Simulation summary

Calculations on K2PbHgF8 [P2/m] with r2SCAN shifted to the HSE06 gap yield a refractive index at 589 nm (at 40° from c) of 1.50, a refractive index at 589 nm (along b) of 1.56 and a refractive index at 589 nm (at 47° from a) of 1.59.
Calculations on delafossite PtCoO2(0001) on a cubic LaMg(111) substrate with r2SCAN+rVV10 yield a work of separation of 5.03 J/m², a shortest distance across of 2.63 Å and a contact potential of 2.82 eV.
Calculations on CsRb3Zn2Sn2 [Pm] with GGA-PBEsol yield a volume of 39.0 Å³ per atom.
With r2SCAN+D3(BJ)-ATM, we obtain for BaAu2SiSe2Te2 [C2] a mean electron effective mass of 0.51 electron masses.
Calculations on a (001) slab of indium monofluoride [P4/nmm] (terminated by In over 2 F) with r2SCAN+rVV10 yield a surface energy of 0.25 J/m².
Calculations on niobium pentoxide [Pmmn] with rVV10 yield a density of 4.374 g/cm³, a mean distance to the nearest neighbour of 1.876 Å, a lattice constant a of 3.854 Å, a lattice constant b of 13.08 Å, a lattice constant c of 4.003 Å and a mean distance from the Nb site to its 5 nearest neighbours of 1.988 Å. In the lab, Nb2O5 (monoclinic) shows a density of 4.6 g/cm³.
With r²SCAN, we obtain for LaRu2AsN [Cmcm] a permittivity at 633 nm (ε1) of 2.1 and a permittivity at 633 nm (ε2) of 24.
Calculations on CuAu-I GaAlAs2 with HSE06 + SOC yield a undoped carriers of each sign (900 K) of 8.5e+14 per cm³.
With r²SCAN, we obtain for NaCuPS4 [I4/mcm] a mean electron effective mass of 1.20 electron masses.
With r2SCAN+rVV10, we obtain for amorphous Hf50Zr28La22 oxide (remark: a learned potential made the glass) a density of 7.571 g/cm³, a Young's modulus of 133.683 GPa, a mean coordination of the cations of 6.553, a mean bond length of 2.213 Å and a formation energy of -3.738 eV/atom.
Calculations on NiCuZn [I4mm] with r²SCAN yield a states at the Fermi level of 0.35 per eV per atom.
With r²SCAN, we obtain for Ca5Al2P6 [Pbam] (temp. 600 K) a lattice thermal conductivity within one 100 nm grain (a) of 1.8 W/(m K), a lattice thermal conductivity within one 100 nm grain (b) of 1.5 W/(m K) and a lattice thermal conductivity within one 100 nm grain (c) of 2.6 W/(m K).